First-principles data

Crystal  Symmetry  System  Theory  Remark  Result
Bi11Co2O20  P1, No. 1  -  r2SCAN+U  -  mean electron effective mass 7.50 m_e
Ba2SiSe4  P2_1/m, No. 11  T = 600 K  r2SCAN+rVV10  -  lattice thermal conductivity (a) 0.45 W/(m K); lattice thermal conductivity (b) 0.49 W/(m K); lattice thermal conductivity (c) 0.52 W/(m K)
Co2Rh3  C2/m  -  r2SCAN  -  field gradient Vzz (Co) 1.68 ×10²¹ V/m²; field gradient's asymmetry (Co) 0.04; quadrupole coupling size (Co) 17.1 MHz; highest NQR line (Co) 3.66 MHz
MgVF4  Pnma, No. 62  temperature: 300  Boltzmann equation in PET-OMat, on a structure that the potential relaxed and DFT didn't  -  mean lattice thermal conductivity at 300 K by the Boltzmann equation in a learned potential 8.59 W/(m K); lattice thermal conductivity in its best direction at 300 K by the Boltzmann equation in a learned potential 14.98 W/(m K); lattice thermal conductivity in its worst direction at 300 K by the Boltzmann equation in a learned potential 5.22 W/(m K); ratio of the best direction's lattice thermal conductivity to the worst's at 300 K by the Boltzmann equation in a learned potential 2.87; mean lattice thermal conductivity with one isotope of each element at 300 K by the Boltzmann equation in a learned potential 8.62 W/(m K); mean width of the phonons, as a share of their frequency, at 300 K by the Boltzmann equation in a learned potential 1.60 %
Ac2FeCrO6  P4/mmm  -  r2SCAN+U  -  field gradient Vzz (Ac) 1.34 ×10²¹ V/m²; field gradient's asymmetry (Ac) 0.81
Ta3Mo5  I4mm, No. 107  -  r2SCAN  -  volume 16.4 Å³/atom
KScH2As2O8  C2/c, No. 15  -  r2SCAN  -  mean on site force constant (K) 35 N/m; mean on site force constant (Sc) 261 N/m; mean on site force constant (H) 230 N/m; mean on site force constant (As) 814 N/m; mean on site force constant (O) 306 N/m
Ta2W2Ti  I4mm, No. 107  -  MACE-MPA-0 (machine-learned potential)  -  lowest optical phonon at the zone centre (negative if imaginary) 78.35 cm⁻¹
Y2Cu2O5  Pnma, No. 62  -  r2SCAN  -  electron mass (along a) 3.9 m_e; electron mass (along c) 8.8 m_e; electron mass (along b) 9.0 m_e
Ti2NiPdSn2  Pm  -  r2SCAN  -  formation energy -0.60 eV/atom
CsAlH2  Cmcm  -  r2SCAN  -  electron mass (along c) 0.13 m_e; electron mass (along a) 0.66 m_e; electron mass (along b) 2.2 m_e
NiGe2 (nickel digermanide)  Fm-3m, No. 225  -  r2SCAN  -  shear modulus 37.9 GPa; Young's modulus 103 GPa; Poisson ratio 0.36; density 7.39 g/cm³; hydrostatic bulk modulus 122 GPa; universal anisotropy index 0.07
YOCl (2L)  -  -  r2SCAN+rVV10  -  work of separation 0.205 J/m²; shear stiffness 10.1 GPa/nm; gap between the layers' outermost nuclei 3.002 Å
Na2ZrSeS2  C2/m, No. 12  -  r2SCAN  -  field gradient Vzz (S) -1.13 ×10²¹ V/m²; field gradient's asymmetry (S) 0.38; quadrupole coupling size (S) 1.90 MHz; highest NQR line (S) 0.974 MHz
Mg2CuGa  P21/m  -  r2SCAN  metallic, and in good metals electrons carry most of the heat  bulk over shear modulus 1.86; longitudinal sound speed 5.00 km/s; transverse sound speed 2.80 km/s; mean sound speed 3.11 km/s; Debye temperature 359 K; minimum lattice thermal conductivity 0.88 W/(m K)
Li2Cu2Mg2PH4Br9  P1, No. 1  -  HSE06  -  computed least direct gap 3.81 eV
Co4Pd  R-3m, No. 166  treated as non-magnetic  PBEsol  -  density of states within about 0.2 eV of the Fermi level 2.403 states/eV per atom
tetragonal copper(I) sulfide  -  Cu vacancy defect (Vac_Cu)  HSE06  -  transition level above valence band (0/-1) 0.07 eV; transition level below conduction band (0/-1) 1.66 eV
K2PtCl6-type rubidium hexachlorotitanate  -  -  PBEsol  -  lowest optical phonon at the zone centre (negative if imaginary) 37.51 cm⁻¹; mean electronic relative permittivity 3.417; long-wavelength refractive index (mean over directions) 1.849; birefringence (extraordinary less ordinary index) 0.000
CaAgSbO4  I-4, No. 82  -  r2SCAN  -  lowest optical phonon at the zone centre (negative if imaginary) 43.90 cm⁻¹; mean electronic relative permittivity 3.104; long-wavelength refractive index (mean over directions) 1.762
MgIn2SnN4  I-42m, No. 121  keeping the MgGa2SnN4 lattice  GW (G0W0@r2SCAN)  -  computed smallest direct gap 1.907 eV
trigonal terbium trihydride  -  -  r2SCAN with spin–orbit coupling  The undoped crystal's own electrons and holes change the coefficient by 10 μV/K or more up to 10¹⁹ per cm³ at 300 K, up to 10¹⁹ at 600 K and up to 10²⁰ at 900 K, and the second set's often at heavier doping and lower temperature too. Those values hang on the gap, and on giving electrons and holes the same relaxation time. r2SCAN can close a real gap. In the DFT code and without spin-orbit coupling, HSE06 gives these bands a gap of 0.27 eV  undoped Seebeck coefficient with scattering by density of states (300 K) 43 μV/K; undoped Seebeck coefficient with scattering by density of states (600 K) 43 μV/K; undoped Seebeck coefficient with scattering by density of states (900 K) 40 μV/K
CaBiS2F  P4/nmm, No. 129  -  r2SCAN+rVV10 and r2SCAN  -  electron Frohlich coupling 0.943; electron polaron binding 30 meV; hole Frohlich coupling 0.964; hole polaron binding 31 meV; mean longitudinal polar phonon 32 meV
Bi3S3O2  I4/mmm, No. 139  [100] axis strained by +3%, remaining dimensions unchanged  HISS  -  computed smallest direct gap 1.001 eV
Li2FeV(P2O7)2  P1, No. 1  -  r2SCAN+U  -  electron density of states mass 19 m_e; effective density of conduction states at 300 K 2.1e+21 per cm³; distance to the next conduction band of its spin 0.00 eV; distance to the conduction bottom of the other spin 1.63 eV; hole mass 12 m_e; hole density of states mass 6.9 m_e
AgZn2AlS4  I-42m, No. 121  -  r2SCAN  signs depend on the cell's orientation  electrons' part of the Pockels coefficient (r41) 1.00 pm/V; electrons' part of the Pockels coefficient (r63) 0.97 pm/V
La2NiAg2  C2/m, No. 12  -  r2SCAN  -  elastic constant (C44) 20.7 GPa; elastic constant (C55) 24.2 GPa; elastic constant (C66) 12.3 GPa; elastic constant (C15) 4.6 GPa; elastic constant (C25) 3.0 GPa; elastic constant (C35) 6.5 GPa
SiBiTe3  P-31m  -  PET-OMAD-S+D3(BJ) (machine-learned potential)  -  lowest optical phonon at the zone centre (negative if imaginary) 20.15 cm⁻¹
Sc2PtAu  Pmc2_1, No. 26  -  r2SCAN  -  mean Bader basin volume (Sc) 11.0 Å³; mean Bader basin volume (Pt) 28.0 Å³; mean Bader basin volume (Au) 27.1 Å³
Mg5ZnO6  C2/m, No. 12  O vacancy defect (Vac_O), Wyckoff 8j, x = 0.25, y = 0.17, z = 0.25  r2SCAN with HSE06 band edges  further charges may be stable  zero phonon line (electron capture at charge +2) 2.97 eV; mean phonon energy (electron capture at charge +2) 62 meV
Rb7LiO4  P-43m, No. 215  -  LDA  doubtful: it includes the strain energy of another functional's geometry  formation energy -1.26 eV/atom
cubic Si(100) grown on tetragonal Sr2ZnN2(110), coincidence cell 3  -  -  r2SCAN+rVV10 with HSE06 band edges  -  valence offset (film less substrate) 0.944 eV; conduction offset (film less substrate) 0.439 eV